Calculated properties

According to PET-MAD, harmonic, on a structure that the potential relaxed and DFT didn't, Ge1 Te6 Y2 Zr1 (space group Fdd2, orthorhombic) has an upper-to-lower edge frequency ratio of the lowest phonon band gap (machine-learning potential, 1 if no gap) of 1.08, a ZPE (MLIP) of 19.2 meV atom⁻¹ and a vibrational contribution to the entropy at T = 298 K (ML potential) of 456 J/(mol K).
At the PET-MAD, harmonic, on a structure that the potential relaxed and DFT didn't level, MgInN (space group Imma) shows an upper-to-lower edge frequency ratio of the lowest phonon band gap (machine-learning potential, 1 if no gap) of 1, a ZPE (MLIP) of 54.4 meV atom⁻¹ and a vibrational contribution to the entropy at T = 298 K (ML potential) of 75.9 J/(mol K).
At the PET-OMat, harmonic, on a structure that the potential relaxed and DFT didn't level, Mg1 Sc4 Si2 (space group Ibam, orthorhombic) shows an upper-to-lower edge frequency ratio of the lowest phonon band gap (machine-learning potential, 1 if no gap) of 1.02, a ZPE (MLIP) of 38.1 meV atom⁻¹ and a vibrational contribution to the entropy at T = 298 K (ML potential) of 197.4 J/(mol K).
According to PET-MAD, harmonic, on a structure that the potential relaxed and DFT didn't, Ge1 Mo1 O5 (space group P-1, triclinic) has an upper-to-lower edge frequency ratio of the lowest phonon band gap (machine-learning potential, 1 if no gap) of 1, a ZPE (MLIP) of 77.2 meV atom⁻¹ and a vibrational contribution to the entropy at T = 298 K (ML potential) of 116.2 J/(mol K).
According to PET-MAD, harmonic, on a structure that the potential relaxed and DFT didn't, NiCu2GeP4 (space group P1) has an upper-to-lower edge frequency ratio of the lowest phonon band gap (machine-learning potential, 1 if no gap) of 1.06, a ZPE (MLIP) of 43.4 meV atom⁻¹ and a vibrational contribution to the entropy at T = 298 K (ML potential) of 217.6 J/(mol K).
At the a learned potential, harmonic, on a structure that the potential relaxed and DFT didn't level, Ga2 Pb13 Y5 (space group P4/mmm, tetragonal) (element: Y) shows an upper-to-lower edge frequency ratio of the lowest phonon band gap (machine-learning potential, 1 if no gap) of 1, a ZPE (MLIP) of 14.2 meV atom⁻¹, a vibrational contribution to the entropy at T = 298 K (ML potential) of 1052 J/(mol K), a centroid of the Y partial VDOS from a machine-learned force field (MLFF) of 90 cm-1 and a one-dimensional root-mean-square displacement of yttrium at 298 K (MLIP) of 0.155 Å.
At the PET-MAD, harmonic, on a structure that the potential relaxed and DFT didn't level, Ga1 Nb1 O6 W1 (space group P21, monoclinic) shows an upper-to-lower edge frequency ratio of the lowest phonon band gap (machine-learning potential, 1 if no gap) of 1.02, a ZPE (MLIP) of 70.5 meV atom⁻¹ and a vibrational contribution to the entropy at T = 298 K (ML potential) of 158.4 J/(mol K).
According to PET-MAD, harmonic, on a structure that the potential relaxed and DFT didn't, Ba3 O5 Zr1 (space group C2, monoclinic) has an upper-to-lower edge frequency ratio of the lowest phonon band gap (machine-learning potential, 1 if no gap) of 1.03, a ZPE (MLIP) of 43.9 meV atom⁻¹ and a vibrational contribution to the entropy at T = 298 K (ML potential) of 262.8 J/(mol K).
According to PET-OMat, harmonic, on a structure that the potential relaxed and DFT didn't, Ba2 Co1 Cu1 N2 (space group P21/c, monoclinic) has an upper-to-lower edge frequency ratio of the lowest phonon band gap (machine-learning potential, 1 if no gap) of 1.06, a ZPE (MLIP) of 43.5 meV atom⁻¹ and a vibrational contribution to the entropy at T = 298 K (ML potential) of 196.2 J/(mol K).
At the a learned potential, harmonic, on a structure that the potential relaxed and DFT didn't level, PbLa7GaAl7O24 (space group P1) (element: Pb) shows an upper-to-lower edge frequency ratio of the lowest phonon band gap (machine-learning potential, 1 if no gap) of 1.01, a ZPE (MLIP) of 69.6 meV atom⁻¹, a vibrational contribution to the entropy at T = 298 K (ML potential) of 720 J/(mol K), a centroid of the Pb partial VDOS from a machine-learned force field (MLFF) of 91 cm-1 and a one-dimensional root-mean-square displacement of lead at 298 K (MLIP) of 0.084 Å.
At the PET-MAD, harmonic, on a structure that the potential relaxed and DFT didn't level, Mo3 N6 W1 (space group P63/mcm, hexagonal) shows an upper-to-lower edge frequency ratio of the lowest phonon band gap (machine-learning potential, 1 if no gap) of 1.26, a ZPE (MLIP) of 76.5 meV atom⁻¹ and a vibrational contribution to the entropy at T = 298 K (ML potential) of 157 J/(mol K).
According to a learned potential, harmonic, on a structure that the potential relaxed and DFT didn't, Ba5 O1 S4 (space group R-3m, rhombohedral) has an upper-to-lower edge frequency ratio of the lowest phonon band gap (machine-learning potential, 1 if no gap) of 1, a ZPE (MLIP) of 26.0 meV atom⁻¹ and a vibrational contribution to the entropy at T = 298 K (ML potential) of 387 J/(mol K).
At the PET-MAD, harmonic, on a structure that the potential relaxed and DFT didn't level, Ca1 In2 O6 Ti1 (space group Pc, monoclinic) shows an upper-to-lower edge frequency ratio of the lowest phonon band gap (machine-learning potential, 1 if no gap) of 1.02, a ZPE (MLIP) of 63.4 meV atom⁻¹ and a vibrational contribution to the entropy at T = 298 K (ML potential) of 195 J/(mol K).
According to a learned potential, harmonic, on a structure that the potential relaxed and DFT didn't, Cr1 Nb1 O4 (space group P-421m, tetragonal) has an upper-to-lower edge frequency ratio of the lowest phonon band gap (machine-learning potential, 1 if no gap) of 1, a ZPE (MLIP) of 74.6 meV atom⁻¹ and a vibrational contribution to the entropy at T = 298 K (ML potential) of 96.0 J/(mol K).
At the PET-MAD, harmonic, on a structure that the potential relaxed and DFT didn't level, InMo2N3 (space group P-6m2) shows an upper-to-lower edge frequency ratio of the lowest phonon band gap (machine-learning potential, 1 if no gap) of 1.43, a ZPE (MLIP) of 68.0 meV atom⁻¹ and a vibrational contribution to the entropy at T = 298 K (ML potential) of 111.0 J/(mol K).
At the a learned potential, harmonic, on a structure that the potential relaxed and DFT didn't level, Al1 Au1 O4 Si1 (space group R3c, rhombohedral) shows an upper-to-lower edge frequency ratio of the lowest phonon band gap (machine-learning potential, 1 if no gap) of 1.24, a ZPE (MLIP) of 84.5 meV atom⁻¹ and a vibrational contribution to the entropy at T = 298 K (ML potential) of 143.5 J/(mol K).
At the PET-MAD, harmonic, on a structure that the potential relaxed and DFT didn't level, Ge2 La2 N5 V1 (space group P-421m, tetragonal) shows an upper-to-lower edge frequency ratio of the lowest phonon band gap (machine-learning potential, 1 if no gap) of 1.04, a ZPE (MLIP) of 63.7 meV atom⁻¹ and a vibrational contribution to the entropy at T = 298 K (ML potential) of 225 J/(mol K).
At the a learned potential, harmonic, on a structure that the potential relaxed and DFT didn't level, Sr5Cd12SnAs12 (space group P-31m) (element: Sn) shows an upper-to-lower edge frequency ratio of the lowest phonon band gap (machine-learning potential, 1 if no gap) of 1, a ZPE (MLIP) of 22.1 meV atom⁻¹, a vibrational contribution to the entropy at T = 298 K (ML potential) of 1254 J/(mol K), a centroid of the Sn partial VDOS from a machine-learned force field (MLFF) of 55 cm-1 and a one-dimensional root-mean-square displacement of tin at 298 K (MLIP) of 0.183 Å.
According to a learned potential, harmonic, on a structure that the potential relaxed and DFT didn't, Cd4 Na1 Pd3 Tl1 (space group P6/mmm, hexagonal) (element: Na) has an upper-to-lower edge frequency ratio of the lowest phonon band gap (machine-learning potential, 1 if no gap) of 1, a ZPE (MLIP) of 19.7 meV atom⁻¹, a vibrational contribution to the entropy at T = 298 K (ML potential) of 409.5 J/(mol K) and a centroid of the Na partial VDOS from a machine-learned force field (MLFF) of 100 cm-1.
At the a learned potential, harmonic, on a structure that the potential relaxed and DFT didn't level, Sc3MgO (space group Pm-3m) (element: Sc) shows an upper-to-lower edge frequency ratio of the lowest phonon band gap (machine-learning potential, 1 if no gap) of 1.1, a ZPE (MLIP) of 44.7 meV atom⁻¹, a vibrational contribution to the entropy at T = 298 K (ML potential) of 122.5 J/(mol K), a centroid of the Sc partial VDOS from a machine-learned force field (MLFF) of 201 cm-1 and a one-dimensional root-mean-square displacement of scandium at 298 K (MLIP) of 0.078 Å.
According to a learned potential, harmonic, on a structure that the potential relaxed and DFT didn't, Ag (space group Cmcm, orthorhombic) has an upper-to-lower edge frequency ratio of the lowest phonon band gap (machine-learning potential, 1 if no gap) of 1, a ZPE (MLIP) of 21.1 meV atom⁻¹ and a vibrational contribution to the entropy at T = 298 K (ML potential) of 42.1 J/(mol K). Experiment gives Ag (cubic, Fm-3m) a standard entropy of 43 J/(mol K) (298 K).
According to PET-MAD, harmonic, on a structure that the potential relaxed and DFT didn't, Ga3 La1 O6 (space group C2/c, monoclinic) has an upper-to-lower edge frequency ratio of the lowest phonon band gap (machine-learning potential, 1 if no gap) of 1.13, a ZPE (MLIP) of 65.3 meV atom⁻¹ and a vibrational contribution to the entropy at T = 298 K (ML potential) of 200 J/(mol K).
At the a learned potential, harmonic, on a structure that the potential relaxed and DFT didn't level, C1 Ru2 Si1 Y1 (space group Cmcm, orthorhombic) shows an upper-to-lower edge frequency ratio of the lowest phonon band gap (machine-learning potential, 1 if no gap) of 1.06, a ZPE (MLIP) of 53.2 meV atom⁻¹ and a vibrational contribution to the entropy at T = 298 K (ML potential) of 120.0 J/(mol K).
At the PET-MAD, harmonic, on a structure that the potential relaxed and DFT didn't level, Cu3 F1 S1 (space group P31c, trigonal) shows an upper-to-lower edge frequency ratio of the lowest phonon band gap (machine-learning potential, 1 if no gap) of 1.31, a ZPE (MLIP) of 34.3 meV atom⁻¹ and a vibrational contribution to the entropy at T = 298 K (ML potential) of 175.0 J/(mol K).